DFT results

Calculations on W3Ni2 (C2/m, no. 12) with EAM (force field) yield a lowest optical phonon at the zone centre (negative if imaginary) of 101.7 cm⁻¹.
Calculations on SrMg2H6 (P4/mmm, no. 123) (under 8 GPa pressure) with N12 yield a lowest optical phonon at the zone centre (negative if imaginary) of 186.8 cm⁻¹, a mean electronic relative permittivity of 3.754, a long-wavelength refractive index (mean over directions) of 1.938 and a birefringence (extraordinary less ordinary index) of -0.140.
With HISS, we obtain for AgZnVO4 (I-4, no. 82) a lowest optical phonon at the zone centre (negative if imaginary) of 67.21 cm⁻¹.
With DFT-PBEsol, we obtain for TlSbF4 (C2, no. 5) (biaxially strained by -2% in the (001) plane) (remark: doubtful: it relaxed to a cell whose proportions differ from the given one's by over 8%) a lowest optical phonon at the zone centre (negative if imaginary) of 40.44 cm⁻¹.
With SevenNet-l3i5 (machine-learned potential), we obtain for ZrNiSi (Imma, no. 74) a lowest optical phonon at the zone centre (negative if imaginary) of 137.2 cm⁻¹.
With EAM (force field), we obtain for Ti2WPd (P4/mmm) a lowest optical phonon at the zone centre (negative if imaginary) of 121.8 cm⁻¹.
Calculations on Pd2B (Pnnm, no. 58) (-1% [001] uniaxial strain) with PET-OMat-S (machine-learned potential) yield a lowest optical phonon at the zone centre (negative if imaginary) of 72.86 cm⁻¹.
Calculations on Al4N3P (Pm, no. 6) (biaxially strained by +1.5% in the (001) plane) with HISS yield a lowest optical phonon at the zone centre (negative if imaginary) of 180.4 cm⁻¹.
Calculations on CrC2 (P6/mmm, no. 191) with DFT-PBEsol (remark: not the ground state) yield a lowest optical phonon at the zone centre (negative if imaginary) of -588.9 cm⁻¹.
Calculations on Hf4PdZn (Cmmm, no. 65) with DFT (r2SCAN) yield a lowest optical phonon at the zone centre (negative if imaginary) of 67.08 cm⁻¹.
Calculations on ScTlS2 (R-3m, no. 166) with DFT-PBEsol yield a lowest optical phonon at the zone centre (negative if imaginary) of 56.65 cm⁻¹, a mean electronic relative permittivity of 9.353, a mean lattice thermal conductivity at 300 K of 2.389 W/(m K), a lattice thermal conductivity across the c axis at 300 K of 2.899 W/(m K), a lattice thermal conductivity along the c axis at 300 K of 1.370 W/(m K) and a mean lattice thermal conductivity at 300 K with a single isotope of each element of 2.397 W/(m K).
With DFT-PBEsol, we obtain for Ba2LaTaO6 (R-3, no. 148) (biaxially strained by -2% in the (0001) plane) a lowest optical phonon at the zone centre (negative if imaginary) of -61.71 cm⁻¹, a mean electronic relative permittivity of 4.736, a long-wavelength refractive index (mean over directions) of 2.176 and a birefringence (extraordinary less ordinary index) of -0.028.
With DFT (r2SCAN), we obtain for CaMgZn2Al (I-4m2) (-1.5% biaxial strain in the (001) plane) a lowest optical phonon at the zone centre (negative if imaginary) of 112.2 cm⁻¹.
With DFT-PBEsol, we obtain for Ti3GaC (Pm-3m, no. 221) a lowest optical phonon at the zone centre (negative if imaginary) of 166.1 cm⁻¹.
With DFT (r2SCAN), we obtain for Ga3BNAs3 (Cm, no. 8) a lowest optical phonon at the zone centre (negative if imaginary) of 66.76 cm⁻¹.
Calculations on MnFePtNi9 (P4mm, no. 99) with SevenNet-l3i5 (machine-learned potential) yield a lowest optical phonon at the zone centre (negative if imaginary) of 84.68 cm⁻¹.